Calculated properties

| Crystal | Space group | Case | Method | Remark | Result |
|---|---|---|---|---|---|
| La₈RuSn₂ | C2/m | - | r2SCAN | - | reflectivity (450 nm) 54 %; reflectivity (550 nm) 55 %; reflectivity (633 nm) 56 %; reflectivity (650 nm) 56 % |
| Sc11Nb3O24 | P1 | - | r2SCAN | - | modulus of elasticity in shear 81.3 GPa; tensile modulus 212 GPa; Poisson's ratio (μ) 0.31; density 4.45 g/cm^3; inverse volume compressibility 182 GPa; universal anisotropy index A^U 0.65 |
| GeSi₂As₃ | C2/m | - | r2SCAN+rVV10 | - | bulk modulus K 33 GPa |
| ScRh4Si2 | Pnma | (001) surface, another cut | r2SCAN | - | surface energy 2.04 J/m2 |
| TlCrP₂S₇ | C2 | - | r2SCAN | - | net spin moment 0.00 μB/atom |
| Pnma SrZnO₂(001) with a P-3m1 Ti₂O(0001) overlayer | - | - | r2SCAN+rVV10 | this method failed a lab check: work of separation | W_sep 4.24 J/m2 |
| Pna2₁ CdP₂(100) on a R-3m Sr₃V₂O₈(01-15) substrate, lattice match 2 | - | - | r2SCAN+rVV10 with HSE06 band edges | - | VBO (CdP₂ relative to Sr₃V₂O₈) 3.24 eV; CBO (CdP₂ relative to Sr₃V₂O₈) 0.121 eV |
| CuPt4S8 | R-3m | - | r2SCAN | - | worst-axis ρ_0λ 77.4 ×10⁻¹⁶ Ω m² |